Task: estimate the HSE06 hybrid DFT result for orthorhombic SnGe5Pb2 in Cmm2.
Answer: unit cell volume 458.0 Å³, number of formula units Z 2 and volume per atom 28.63 Å³

Q: What does r²SCAN+rVV10 give for MgZnGe2As3P in P1?
A: The unit cell volume is 181.4 Å³ and the number of formula units Z is 1.

Task: estimate the r2SCAN meta-GGA result for orthorhombic Zn3Se2Te in C222.
Answer: volume of the conventional unit cell (24 atoms) 590.5 Å³ and volume per atom 24.60 Å³

Task: estimate the r²SCANh result for Li2SnSe3 in Cc.
Answer: volume of the conventional unit cell (Z = 4) 615.1 Å³

Q: What does MACE-MPA-0 (machine-learned potential) give for Fe3Rh2PdNi6 in Pmm2?
A: The unit cell volume is 147.3 Å³, the number of formula units Z is 1 and the volume per atom is 12.27 Å³.

Task: estimate the EAM (force field) result for rhombohedral Co3PdNi in R3m.
Answer: volume of the conventional unit cell (hexagonal axes) 180.4 Å³ and number of atoms in the cell 15

Q: What does r2SCAN meta-GGA give for orthorhombic W2Mo2B3 in Imm2?
A: The cell volume V is 160.3 Å³ and the number of atoms in the cell is 14.

Task: estimate the r²SCAN+U result for monoclinic Cu2TiO3 in C2/m.
Answer: volume of the unit cell (24 atoms) 341.5 Å³ and volume per atom 14.23 Å³

Q: What does DFT-LDA give for monoclinic Pb8S3Se3Te2 in Pm?
A: The volume of the conventional unit cell is 445.0 Å³ and the number of atoms in the cell is 16.

Q: What does DFT (PBEsol) give for monoclinic Hg5S3Se2 in C2?
A: The cell volume V is 533.7 Å³ and the number of formula units Z is 2.

Q: What does r2SCAN meta-GGA give for hexagonal Y2BiIn3O9 in P6_3cm?
A: The cell volume is 429.3 Å³ and the number of formula units Z is 2.

Q: What does r2SCAN meta-GGA give for orthorhombic BaHf2O5 in Cmmm?
A: The unit-cell volume is 225.4 Å³, the number of formula units Z is 2 and the volume per atom is 14.09 Å³.

Q: What does r²SCAN+rVV10 give for A15 V3Sn in Pm-3n?
A: The unit cell volume (8 atoms) is 119.2 Å³.

Task: estimate the PET-OMat-S (machine-learned potential) result for trigonal CaCd2Zn3O6 in P3m1.
Answer: cell volume (12 atoms) 177.6 Å³ and volume per atom 14.80 Å³

Q: What does r2SCAN meta-GGA give for monoclinic Au3HSe2O8 in C2/m?
A: The unit cell volume is 476.8 Å³ and the number of formula units Z is 2.

Q: What does DFT (PBE) give for hexagonal BaZrTe3 in P6_3/mmc?
A: The unit cell volume is 348.9 Å³ and the number of formula units Z is 2.

Task: estimate the r²SCAN+D4 result for tetragonal CdZn2SSe2 in I-4m2.
Answer: cell volume (Z = 2) 278.5 Å³

Q: What does DFT (PBEsol) give for Mg3PtAl3Ge2 in P-62m?
A: The volume of the conventional unit cell (Z = 1) is 157.0 Å³.

Q: What does EAM (force field) give for hexagonal ZrNiCuAl in P-6m2?
A: The conventional cell volume (8 atoms) is 124.0 Å³.

Task: estimate the rSCAN result for sphalerite ZnTe.
Answer: unit cell volume 226.4 Å³, number of formula units Z 4 and volume per atom 28.30 Å³

Q: What does r2SCAN meta-GGA give for tetragonal Ba2CaMoO6 in I4/m?
A: The unit cell volume (20 atoms) is 295.2 Å³ and the volume per atom is 14.76 Å³.

Q: What does revPBE give for rhombohedral Ti8C5 in R-3m?
A: The unit cell volume (hexagonal axes, Z = 3) is 491.8 Å³.

Task: estimate the r²SCAN+rVV10 result for rhombohedral La2NCl in R-3m.
Answer: volume of the conventional unit cell (hexagonal axes, 12 atoms) 259.9 Å³

Q: What does r2SCAN meta-GGA give for orthorhombic Li2Pt2H5 in Imma?
A: The cell volume (36 atoms) is 315.4 Å³.

Q: What does DFT (PBEsol) give for rhombohedral ZnSiN2 in R3m?
A: The unit cell volume (hexagonal axes) is 125.6 Å³ and the number of formula units Z is 3.

Q: What does r2SCAN meta-GGA give for hexagonal SrYO(BO3) in P-62m?
A: The volume of the conventional unit cell (21 atoms) is 298.8 Å³.

Q: What does r2SCAN meta-GGA give for Li2AgAuS2 in C2/m?
A: The conventional cell volume is 228.7 Å³ and the number of formula units Z is 2.

Q: What does r2SCAN meta-GGA give for tetragonal RuPt3 in P4/nmm?
A: The cell volume (8 atoms) is 118.7 Å³.

Task: estimate the SG4 result for orthorhombic Hg2ZnSeTe2 in Imm2.
Answer: volume of the unit cell (12 atoms) 362.7 Å³

Q: What does r2SCAN meta-GGA give for rhombohedral YIrH6 in R-3m?
A: The volume of the unit cell (hexagonal axes, Z = 3) is 205.2 Å³.

Q: What does r²SCAN+rVV10 give for cubic MnRh2S4 in Fd-3m?
A: The unit cell volume (56 atoms) is 991.2 Å³.

Task: estimate the MACE-MPA-0 (machine-learned potential) result for cubic CrSi in Pm-3m.
Answer: unit cell volume 23.81 Å³, number of atoms in the cell 2 and volume per atom 11.91 Å³